Computed values

r2SCAN predicts that a neutral vacant lanthanum site (VLa) in tetragonal LaPd₂Si₂ (I4/mmm) (La-rich) has a unrelaxed formation energy of 4.94 eV and a change of net moment of 0.0 μB. r2SCAN gives tetragonal Ag₂Ni₅ (I4/mmm) a formation energy of 0.15 eV/atom. HSE06 predicts that hydrogen at an interstitial site neighboring nitrogen at an interstitial site (Hᵢ–Nᵢ) in monoclinic HfO₂ (P2₁/c) (remark: the host may rearrange around H_i–N_i(-4); H_i–N_i(-4) may not be converged; H_i–N_i can rearrange into a lower defect; shallow levels aren't counted) has a lowest stable charge of -4 e. LDA (VWN) predicts that orthorhombic Sr₂Ag (Pnnm) (at 2 GPa) has a density of states within about 0.2 eV of the Fermi level of 0.687 states/eV per atom.